Q: What does B3LYP give for rhombohedral BiSbTeSe2 (space group R3m) (remark: it relaxed far from the starting structure)?
A: The theoretical bandgap is 1.52 eV.
When BiSbTeSe2 (phase not stated) is measured, the band gap is 0.3 eV (single crystal, approximate, bulk gap of topological insulator).

Task: estimate the r²SCAN result for hexagonal Ta4GeC2P (space group P-6m2).
Answer: unscreened Drude plasma frequency ħω_p 4.32 eV, smallest principal Drude plasma energy ħω_p 4.26 eV, lowest plasmon energy ħω_pl 22.09 eV, solar-weighted absorptance of an optically thick sample 43 %, daylight transmission at 10 nm thickness 22 % and hyperbolic spectral bandwidth Δ(ħω) 0.00 eV